Simulation summary

Within PBE, NdTaFe4 (P-3m1) is found to have a unit-cell volume (12 atoms) of 180.6 Å³.
Within r²SCAN, La3PtCu (C2/m) is found to have a unit-cell volume of 565.5 Å³, a number of atoms in the cell of 20 and a volume per atom of 28.27 Å³.
Within rMS-RPBEl, Ru6Ge2Si (P-62m) is found to have a unit-cell volume (9 atoms) of 121.4 Å³ and a volume per atom of 13.49 Å³.
Within PET-MAD-S 1.6 (machine-learned potential), YScAlN3 (C2/m) is found to have a unit-cell volume of 277.8 Å³ and a number of atoms in the cell of 24.
Within r2SCAN+rVV10, WMo2STe5 (Cm) is found to have a unit-cell volume (Z = 2) of 447.7 Å³.
GeC2N4 (Pn-3m) was studied in WC, where its unit-cell volume (14 atoms) equals 335.5 Å³ and its volume per atom equals 23.97 Å³.
SrCaMnSeO6 (I-4) was studied in r²SCAN (remark: not the ground state), where its unit-cell volume equals 229.3 Å³ and its number of formula units Z equals 2.
Hf4NiGaN2 (P-6m2) was studied in PBEsol, where its unit-cell volume (8 atoms) equals 116.2 Å³.
Within r²SCAN, ZrCd3 (Pm-3m) is found to have a unit-cell volume of 84.48 Å³ and a number of formula units Z of 1.
NiPdCu8In2 (Immm) was studied in HSEsol, where its unit-cell volume equals 315.4 Å³ and its number of atoms in the cell equals 24.
Within PET-MAD-S 1.6 (machine-learned potential), Mg3In3Ge2 (Pm) is found to have a unit-cell volume (Z = 1) of 177.7 Å³.
Cs2NiAl4Si2 (I4/mmm) was studied in r2SCAN+rVV10, where its unit-cell volume (Z = 2) equals 517.7 Å³.
AlB4N5 (I-4m2) was studied in LAK, where its unit-cell volume equals 135.6 Å³, its number of atoms in the cell equals 20 and its volume per atom equals 6.782 Å³.
Heusler HfNi2Ga was studied in LDA, where its unit-cell volume (Z = 4) equals 209.3 Å³.
Within r²SCAN, Zr3HgN (Pm-3m) is found to have a unit-cell volume (Z = 1) of 90.10 Å³.
TiPtGa (P63/mmc) was studied in r2SCAN+rVV10, where its unit-cell volume equals 90.66 Å³, its number of formula units Z equals 2 and its volume per atom equals 15.11 Å³.
Within r²SCAN, Ti3Pt2NiSi3 (Imm2) is found to have a unit-cell volume of 287.9 Å³, a number of atoms in the cell of 18 and a volume per atom of 16.00 Å³.
Cs2Au3 (Immm) was studied in r²SCAN, where its unit-cell volume equals 317.0 Å³, its number of formula units Z equals 2 and its volume per atom equals 31.70 Å³.
Within r²SCAN, PbSnS2 (P-3m1) is found to have a unit-cell volume of 307.0 Å³ and a number of atoms in the cell of 12.
ZrTaSi (P4/nmm) was studied in r²SCAN, where its unit-cell volume (Z = 2) equals 108.8 Å³.
Within r²SCAN, Tm5Cd3 (P4/mmm) is found to have a unit-cell volume (Z = 1) of 211.2 Å³ and a volume per atom of 26.40 Å³.
HfTa3Nb2N6 (Cm) was studied in PBE, where its unit-cell volume equals 263.9 Å³ and its number of formula units Z equals 2.
Within r²SCAN, Cd2(HCO2)3(OH) (P1) is found to have a unit-cell volume (16 atoms) of 187.0 Å³ and a volume per atom of 11.69 Å³.
Within optB86b-vdW, Ge2Si7C (R3m) is found to have a unit-cell volume (hexagonal axes) of 568.5 Å³ and a number of atoms in the cell of 30.
Within LDA, Cu2MgO4 (I41/a) is found to have a unit-cell volume of 257.9 Å³, a number of atoms in the cell of 28 and a volume per atom of 9.210 Å³.
Within r²SCAN, CdHg4Te5 (Imm2) is found to have a unit-cell volume of 709.1 Å³, a number of formula units Z of 2 and a volume per atom of 35.45 Å³.
Within HSE06, strontium iron niobate (C2/m) (remark: not the ground state) is found to have a unit-cell volume (Z = 2) of 248.6 Å³.
TaPd (P4/mmm) was studied in PBEsol, where its unit-cell volume equals 31.52 Å³ and its number of atoms in the cell equals 2.
NaAlP2S6 (Fdd2) was studied in r²SCAN, where its unit-cell volume equals 1886 Å³ and its number of formula units Z equals 8.
Within r²SCAN, Tl2Ba2O5 (Cc) is found to have a unit-cell volume of 661.0 Å³ and a number of atoms in the cell of 36.
Within PBEsol, HfZr2Co9 (R-3m) is found to have a unit-cell volume (hexagonal axes) of 448.7 Å³ and a number of formula units Z of 3.
Gd3CuO6 (P-1) was studied in r²SCAN, where its unit-cell volume equals 133.6 Å³ and its number of atoms in the cell equals 10.